Computed values

[r²SCAN] Na6(SO4)2IF (Fm-3m, no. 225): ΔE_f = -2.01 eV atom⁻¹
[MACE-MPA-0 (machine-learned potential)] CsY5S8 (C2/m, no. 12): ΔE_f = -2.03 eV atom⁻¹
[HSE06] SrLuZn2Si2 (P-3m1, no. 164) (remark: doubtful: it includes the strain energy of another functional's geometry): ΔE_f = -0.50 eV atom⁻¹
[r²SCAN] monazite-type plutonium(III) phosphate: ΔE_f = -3.10 eV atom⁻¹